r2SCAN+U+rVV10 gives trigonal Cd2MnBr6 (space group P-31m) a formation energy relative to the convex hull of 3 meV per atom and a mass density of 4.98 g/cc.
r2SCAN+U+rVV10 gives monoclinic FeGaCl6 (space group Cm) a formation energy relative to the convex hull of 56 meV per atom and a mass density of 2.46 g/cc.
r2SCAN+U predicts that tetragonal BaSmFe2O5 (space group P4/mmm) (remark: 4f levels left out) has a formation energy relative to the convex hull of 24 meV per atom, a mass density of 6.75 g/cc and a total magnetic moment without the 4f contribution of 0.00 μB per formula unit.
r2SCAN+U predicts that triclinic Mn3TiSb2(PO4)6 (space group P1) has a formation energy relative to the convex hull of 68 meV per atom, a mass density of 3.65 g/cc and an E_form (SOC) of -2.335 eV per atom.
r2SCAN+rVV10 predicts that monoclinic C6H6S6 (space group P2_1/c) has a formation energy relative to the convex hull of 220 meV per atom, a cohesive energy (E_coh) of 4.26 eV per atom and a mass density of 1.89 g/cc.
r2SCAN+rVV10 predicts that triclinic C13H13O5PW (space group P-1) has a formation energy relative to the convex hull of 324 meV per atom, a cohesive energy (E_coh) of 5.05 eV per atom, a mass density of 2.23 g/cc and an E_form (SOC) of -0.293 eV per atom.
DFT (r2SCAN) gives Au2(Se2O5)(SeO3)2 (space group C2/c) a formation energy relative to the convex hull of 0.0 meV per atom, a cohesive energy (E_coh) of 3.41 eV per atom, a mass density of 5.65 g/cc and an E_form (SOC) of -0.584 eV per atom.
r2SCAN+rVV10 gives orthorhombic CuInHfTe2Se (space group Cmcm) a formation energy relative to the convex hull of 87 meV per atom, a cohesive energy (E_coh) of 4.22 eV per atom, a mass density of 7.60 g/cc and an E_form (SOC) of -0.683 eV per atom.